Nb3Si2 (P4/mbm, no. 127), at 15 GPa; r2SCAN (remark: doubtful: the average over energy may be far from the value at the Fermi level itself, and can even change the other way); density of states within about 0.2 eV of the Fermi level: 0.625 states/eV per atom
GaAl2As3 (Cc), Mg on Ga's site, in the growth that favours it most; r²SCAN with HSE06 band edges; formation energy with Fermi level at valence band top (charge 0): 1.28 eV; formation energy with Fermi level at valence band top (charge -1): 1.33 eV
CuPd(110)/ZnGa2O4(001) interface; r²SCAN+rVV10 (remark: this method failed a lab check: a work of adhesion's change between two substrates); work of separation: 1.36 J/m²; work of adhesion (at most twice the metal's surface energy): 1.36 J/m²; contact angle: 108 degrees
hexagonal antiperovskite Ba3SbN (P63/mmc, no. 194), N monovacancy; r²SCAN+rVV10 with HSE06 band edges (remark: further charges may be stable); emission width at 300 K (hole capture at charge +1): 0.29 eV
RbCu2HgCl6 (P-1, no. 2); r²SCAN+U+rVV10; energy of formation: -1.02 eV per atom
Ti6PdGe2 (P-62m, no. 189); r2SCAN; quadrupole coupling size (Ge): 41.3 MHz; highest NQR line (Ge): 6.88 MHz
Sr5Ge2N6 (C2/c, no. 15), Ge interstitial, equilibrated with the crystal's decomposition phases; r²SCAN with HSE06 band edges (remark: further charges may be stable); formation energy with Fermi level at valence band top (charge -2): 8.89 eV
PdO2 (palladium(IV) oxide) (Pnma, no. 62); r²SCAN+rVV10; volume: 10.8 Å³ per atom
La2Cu4Zn3Hg (C222); r2SCAN; transverse speed of sound in a polycrystal: 1.328 km/s; elastic Debye temperature: 168.6 K
Cd4Be3Si3O12S (P-43n, no. 218), temperature: 300 K; r2SCAN; frequency below which heat is carried (50%): 41 cm-1; frequency below which heat is carried (90%): 131 cm-1
ScLiAlSn (Pmmm, no. 47), lattice parameters set to ScAgAlSn values; SevenNet-l3i5 (machine-learned potential); shear modulus (Hill average): 29.68 GPa; Young's modulus (Hill average): 75.22 GPa; Poisson's ratio (Hill average): 0.267; longitudinal speed of sound in a polycrystal: 4.768 km/s; transverse speed of sound in a polycrystal: 2.688 km/s; elastic Debye temperature: 328.2 K
CsGeF5 (Imma, no. 74); HSE06; calculated band gap: 7.90 eV
NaTa3O8 (P21/c, no. 14); r2SCAN; density: 7.94 g/cm³; energy above competing phases: 0 meV/atom; cohesive energy: 6.99 eV/atom
bilayer with MoSTe on top of Mo0.75W0.25Te2; r²SCAN+rVV10 with HSE06 band edges (remark: this method failed a lab check: barrier for holes); hole barrier from the lower sheet into the upper: -0.217 eV
Cs2LiLaI6 (P-3m1); r²SCAN+rVV10; hole mass (in the ab plane): 1.0 m_e; hole mass (along c): 1.9 m_e
K2TlInBr4 (P2/m, no. 10); r²SCAN+rVV10; hole mass (at 4° from the normal to the ab plane): 2.5 m_e; hole mass (at 4° from a): 6.1 m_e; hole mass (along b): 6.5 m_e
OsBr3Cl2 (P-1, no. 2); HSE06; calculated band gap: 1.48 eV
Y6Fe2Sb (Immm, no. 71), 121Sb Mössbauer spectrum; r2SCAN; mean isomer shift against InSb: 1.32 mm/s
Ta4Ir5Sb5 (I-4, no. 82); r2SCAN; energy above hull: 0.0 meV/atom; cohesive energy: 6.31 eV/atom; density: 12.93 g/cm³; formation energy with spin-orbit coupling: -0.577 eV/atom
CoGaF5 (C2/c, no. 15); r²SCAN+U and HSE06; highest polar longitudinal frequency: 701 cm-1
YMg3 (Pm-3m, no. 221); r2SCAN; absorption of a small sphere in water (400 to 700 nm): 24 μm²/μm³; absorption of a small sphere in water (700 to 1350 nm): 5.6 μm²/μm³
RuTi2O6 (P312); PBEsol+DMFT; largest lasting moment of a d shell in the paramagnet: 1.579 μB; largest instantaneous moment of a d shell: 2.013 μB
Y3HfAs4 (Cmmm, no. 65); r2SCAN; interband ε2 (0.5 eV): 2.2; interband ε2 (0.75 eV): 1.2; interband ε2 (1 eV): 2.3; interband ε2 (1.25 eV): 5.1; interband ε2 (1.5 eV): 6.2; interband ε2 (2 eV): 8.2
Fe5Co3 (P4/mmm, no. 123); r²SCAN+SOC; magnetic anisotropy constant: -0.059 MJ/m³; magnetic anisotropy energy: -0.0042 meV per magnetic atom; spin magnetisation: 2.51 T